Simulation summary

1. AgI [F-43m, No. 216]: r2SCAN meta-GGA conventional cell volume (Z = 4) 284.3 Å³
2. TlIrS2 [P63/mmc]: DFT (PBEsol) unit cell volume 158.6 Å³, number of atoms in the cell 8, volume per atom 19.82 Å³
3. Mg₂Si [Fm-3m, No. 225]: DFT (PBEsol) cell volume V 252.9 Å³, number of formula units Z 4, volume per atom 21.07 Å³
4. NaAgCdSnO₄ [I-4, No. 82]: vdW-DF3-opt1 unit cell volume 255.5 Å³, number of formula units Z 2, volume per atom 15.97 Å³
5. Hf4O [P2/m]: r2SCAN+rVV10 volume of the conventional unit cell (5 atoms) 90.35 Å³
6. ZnAl₂SnP₄ [I-42m, No. 121]: r2SCAN+SOC unit cell volume (Z = 2) 344.2 Å³
7. KAcSeTe [R3m]: r2SCAN meta-GGA unit cell volume (hexagonal axes) 456.9 Å³, number of atoms in the cell 12
8. Al₃NAs₂ [I-4m2, No. 119]: DFT (PBEsol) cell volume (12 atoms) 212.3 Å³
9. In₂Sb₂Te₅ [P-3m1, No. 164]: r2SCAN+rVV10 volume of the unit cell (9 atoms) 309.9 Å³, volume per atom 34.43 Å³
10. InGa₃AsSb₃ [Amm2, No. 38]: PET-OMAD-S (machine-learned potential) unit cell volume 454.7 Å³, number of formula units Z 2
11. Cs₂CaZn₂Se₄ [C2/m, No. 12]: DFT (PBEsol) volume of the unit cell 515.7 Å³, number of formula units Z 2
12. Pt₃Au [Pmmm, No. 47]: r2SCAN meta-GGA conventional cell volume 63.24 Å³, number of formula units Z 1
13. Rb₂BaO₂ [P2₁/c, No. 14]: PBE0 unit-cell volume 525.2 Å³, number of formula units Z 4
14. NaLiZrWN4 [Pc]: r2SCAN meta-GGA unit cell volume (16 atoms) 229.6 Å³, volume per atom 14.35 Å³
15. YAl₃Ge₃ [Cmc2₁, No. 36]: r2SCAN meta-GGA cell volume (28 atoms) 605.6 Å³
16. NiSi₂ [I4/mcm, No. 140]: MS1 cell volume V (12 atoms) 145.3 Å³